Cs2Ag2ZrTe4 [C222] / r2SCAN+rVV10 / magnetic moment per formula unit 0.00 μB